cubic lanthana in Ia-3, no. 206, gadolinium incorporated on the lanthanum sublattice (site 1 of 2), site fraction 1/16; PBEsol; ΔE_sub -0.06 eV
Ru2VSi in Fm-3m; optB86b-vdW; cell volume per atom 12.9 Å^3/atom